Calculated properties

NaSr2YRu4Si4 [P4/mmm, No. 123] by DFT (r2SCAN) → total magnetic moment 0.00 μB per formula unit
Co2NiPt [P42/mmc] by DFT (r2SCAN) → net magnetic moment 5.22 μB/formula unit